optB86b-vdW+U run on Gd2Pt5Si2 in P4/mmm, #123 (remark: another spin order may be lower) finished: magnetic moment per formula unit = 14.20 μB